{"formula": "triclinic C4H10S", "sg": "P1", "xc": "r2SCAN+D3(BJ)", "conventional cell volume (Z = 2) [Å³]": 265.3}
{"formula": "orthorhombic TiHfCN", "sg": "Pmm2", "xc": "MACE-MPA-0 (machine-learned potential)", "volume of the unit cell [Å³]": 45.95, "number of atoms in the cell": 4}
{"formula": "Mg3ZnO4", "sg": "Pmmm", "xc": "LDA", "volume of the unit cell (8 atoms) [Å³]": 74.52, "volume per atom [Å³]": 9.315}
{"formula": "tetragonal zinc germanium phosphide", "sg": "P-4m2", "xc": "PBEsol", "conventional cell volume [Å³]": 78.47, "number of atoms in the cell": 4}
{"formula": "tetragonal Fe-Ga compound Fe7Ga", "sg": "I4/mmm", "xc": "r2SCAN", "unit-cell volume (Z = 2) [Å³]": 190.1}
{"formula": "tetragonal KLi2PS4", "sg": "I-42m", "xc": "PET-OMat-S (machine-learned potential)", "cell volume [Å³]": 350.0, "number of atoms in the cell": 16, "volume per atom [Å³]": 21.87}
{"formula": "orthorhombic iron distannide", "sg": "Fmmm", "xc": "PBEsol", "unit cell volume [Å³]": 435.2, "number of atoms in the cell": 24, "volume per atom [Å³]": 18.13}
{"formula": "trigonal CuZnAlO3 (copper zinc aluminum oxide)", "sg": "P3m1", "xc": "r2SCAN+D3(BJ)", "conventional cell volume [Å³]": 57.19, "number of formula units Z": 1}
{"formula": "LuCu5S4", "sg": "R3m", "xc": "HSE06", "cell volume V (hexagonal axes, 90 atoms) [Å³]": 1490}
{"formula": "ScPt3Ge", "sg": "P4mm", "xc": "MACE-MPA-0 (machine-learned potential)", "conventional cell volume [Å³]": 93.60, "number of atoms in the cell": 5}
{"formula": "RbAlH2", "sg": "Pnma", "xc": "r2SCAN", "unit-cell volume [Å³]": 336.3, "number of atoms in the cell": 16}
{"formula": "trigonal Sc4BBi2", "sg": "P-3m1", "xc": "r2SCAN", "volume of the unit cell (21 atoms) [Å³]": 482.2, "volume per atom [Å³]": 22.96}
{"formula": "B2 ScZn", "sg": "Pm-3m", "xc": "PBEsol", "volume of the unit cell [Å³]": 36.01, "number of formula units Z": 1}
{"formula": "Li4SrBi2", "sg": "R-3m", "xc": "r2SCAN", "conventional cell volume (hexagonal axes, Z = 3) [Å³]": 516.6, "volume per atom [Å³]": 24.60}
{"formula": "monoclinic Sc4AsSbPBi", "sg": "P2/m", "xc": "HSE06", "unit cell volume (8 atoms) [Å³]": 183.2}
{"formula": "La6Cd3In", "sg": "Pmm2", "xc": "HSE06", "volume of the unit cell (Z = 1) [Å³]": 323.2, "volume per atom [Å³]": 32.32}
{"formula": "GaAl2PSbAs", "sg": "P1", "xc": "PBEsol", "volume of the unit cell (Z = 2) [Å³]": 285.0}
{"formula": "orthorhombic Ba-Cd-Ga compound Ba3CdGa", "sg": "Cmcm", "xc": "r2SCAN+rVV10", "conventional cell volume (Z = 4) [Å³]": 852.2, "volume per atom [Å³]": 42.61}
{"formula": "Zr2Ti", "sg": "I4/mmm", "xc": "PBEsol", "unit cell volume (Z = 2) [Å³]": 120.9, "volume per atom [Å³]": 20.16}
{"formula": "Zr2NiSi", "sg": "P21/m", "xc": "N12", "volume of the conventional unit cell [Å³]": 136.2, "number of atoms in the cell": 8}
{"formula": "Zr4SSe5Te2", "sg": "Pm", "xc": "PBE+D3(BJ)", "unit cell volume (12 atoms) [Å³]": 302.2, "volume per atom [Å³]": 25.19}
{"formula": "tetragonal ScTiSb (scandium titanium antimonide)", "sg": "P4/nmm", "xc": "r2SCAN+rVV10", "unit cell volume (Z = 2) [Å³]": 124.6}
{"formula": "tetragonal Zn2AsI", "sg": "I-42d", "xc": "r2SCAN+rVV10", "volume of the conventional unit cell [Å³]": 428.2, "number of atoms in the cell": 16}
{"formula": "monoclinic cadmium sulfite", "sg": "P2_1/m", "xc": "SevenNet-0 (machine-learned potential)", "remark": "doubtful: it relaxed to a cell whose proportions differ from the given one's by over 8%", "unit cell volume (Z = 2) [Å³]": 136.8}
{"formula": "rhombohedral KPtGe2 (potassium platinum germanide)", "sg": "R-3m", "xc": "r2SCAN+rVV10", "volume of the unit cell (hexagonal axes) [Å³]": 282.6, "number of atoms in the cell": 12}
{"formula": "LaScF6", "sg": "Fm-3m", "xc": "PBEsol", "cell volume [Å³]": 650.3, "number of formula units Z": 4}
{"formula": "tetragonal NaLi2BrI2", "sg": "I4/mmm", "xc": "r2SCAN+D3(BJ)", "unit cell volume [Å³]": 314.5, "number of formula units Z": 2}
{"formula": "rhombohedral K3Au3As2 (potassium gold arsenide)", "sg": "R-3m", "xc": "LAK", "conventional cell volume (hexagonal axes, 24 atoms) [Å³]": 710.9}
{"formula": "orthorhombic Eu2Pt3Si5 (europium platinum silicide)", "sg": "Ibam", "xc": "r2SCAN", "volume of the unit cell (40 atoms) [Å³]": 703.2, "volume per atom [Å³]": 17.58}
{"formula": "In3AsSb2", "sg": "I-4m2", "xc": "PBEsol", "cell volume (12 atoms) [Å³]": 389.5, "volume per atom [Å³]": 32.46}
{"formula": "rhombohedral hafnium diselenide", "sg": "R-3m", "xc": "SCAN+rVV10", "unit-cell volume (hexagonal axes, Z = 3) [Å³]": 231.2}
{"formula": "triclinic magnesium tungstate", "sg": "P-1", "xc": "r2SCAN", "volume of the unit cell [Å³]": 152.9, "number of atoms in the cell": 12}